We ran RPBE on the (10-10) surface of YCo4B (space group P6/mmm) (remark: on the YCo side of (10−10), next to Co and Y) and found that its RPBE activation energy for N2* dissociation is 1.09 eV, its RPBE energy of the N2 dissociation transition state relative to the gas-phase molecule and clean surface is -0.18 eV and its RPBE dissociative adsorption energy of N2 (adjacent fragments) is -1.63 eV.